Within r2SCAN+rVV10, TlHgAsS3 (Cmce) is found to have a total magnetic moment of 0.00 μB per formula unit.
Within r2SCAN meta-GGA, BaScSiO4F (C2/c) is found to have a total magnetic moment of 0.00 μB per formula unit.
Within r2SCAN meta-GGA, YNi3Rh2Si3 (Cmcm, #63) is found to have a total magnetic moment of 0.00 μB per formula unit.
Within r2SCANh, BaGe2SeS4 (C2, #5) is found to have a total magnetic moment of 0.00 μB per formula unit.